{"formula": "Ni₄GeSi₃", "sg": "#6", "xc": "GFN1-xTB (tight binding)", "remark": "doubtful: it relaxed to a cell whose proportions differ from the given one's by over 8%", "unit-cell volume (8 atoms) [Å³]": 110.6}
{"formula": "CdMn₂SnO₆", "sg": "#146", "xc": "GGA-PBE", "unit-cell volume (hexagonal axes, 30 atoms) [Å³]": 355.3, "volume per atom [Å³]": 11.84}
{"formula": "Si₃P₄", "sg": "#227", "xc": "r²SCAN", "unit-cell volume (Z = 8) [Å³]": 955.7}
{"formula": "Ti3VS6", "sg": "P-31c", "xc": "r²SCAN", "unit-cell volume [Å³]": 354.6, "number of formula units Z": 2}